DFT results

HoIr2 in Fd-3m | DFT-r2SCAN | Tc for a Coulomb pseudopotential of 0.10 with 4f moments neglected 0.24 K | Tc for a Coulomb pseudopotential of 0.16 with 4f moments neglected 0.00 K